{"compound": "ordered Ga₀.₅In₀.₅N", "space_group": "P3m1", "method": "PET-OMat-S (machine-learned potential)", "cell volume [Å³]": 55.62, "number of atoms in the cell": 4}
{"compound": "chromium(IV) oxide", "space_group": "Pa-3", "method": "DFT-r2SCAN", "unit cell volume [Å³]": 104.8, "number of formula units Z": 4}
{"compound": "SnSi₄Ge₅", "space_group": "Cm", "method": "GFN1-xTB (tight binding)", "volume of the conventional unit cell [Å³]": 478.4, "number of formula units Z": 2}
{"compound": "CsCl-type cobalt monoaluminide", "method": "AM05", "conventional cell volume (Z = 1) [Å³]": 22.37}
{"compound": "LaIr₄B₄", "space_group": "P4₂/n", "method": "MACE-MPA-0 (machine-learned potential)", "volume of the unit cell [Å³]": 238.8, "number of atoms in the cell": 18, "volume per atom [Å³]": 13.27}
{"compound": "PdAu", "space_group": "Pmma", "method": "EAM (force field)", "cell volume (4 atoms) [Å³]": 63.55}
{"compound": "TlPbF₃", "space_group": "R3c", "method": "DFT-r2SCAN", "unit cell volume (hexagonal axes) [Å³]": 593.7, "number of atoms in the cell": 30}
{"compound": "YInOSe₂", "space_group": "P4/nmm", "method": "OFR2", "volume of the unit cell (Z = 2) [Å³]": 207.6}